Computed values

Q: What does vdW-DF-cx give for monoclinic copper(I) iodide (space group Cm)?
A: The formation enthalpy is -0.05 eV atom⁻¹.
When CuI (F-43m) is measured, the formation enthalpy is -67.8 kJ/mol (298.15 K).

Task: estimate the r2SCAN result for Rb2PH2 (space group Cm).
Answer: formation enthalpy -0.35 eV atom⁻¹

Task: estimate the r2SCAN result for tetragonal zinc gallium selenide (space group P-42c).
Answer: formation enthalpy -0.77 eV atom⁻¹

Q: What does PBE+D3(BJ) give for tetragonal SrSbSe$_2$F (space group P4/nmm)?
A: The formation enthalpy is -1.75 eV atom⁻¹.

Task: estimate the PBEsol result for trigonal HfTi$_3$Al$_2$C$_2$ (space group P3m1).
Answer: formation enthalpy -0.73 eV atom⁻¹

Task: estimate the LDA result for 2H delafossite copper gallium oxide (remark: doubtful: it includes the strain energy of another functional's geometry).
Answer: formation enthalpy -1.53 eV atom⁻¹

Task: estimate the LDA result for cubic Ti$_2$RuAl (space group Fm-3m) (remark: doubtful: it includes the strain energy of another functional's geometry).
Answer: formation enthalpy -0.46 eV atom⁻¹

Task: estimate the vdW-DF-cx result for monoclinic KSbS$_2$ (space group C2/c).
Answer: formation enthalpy -0.78 eV atom⁻¹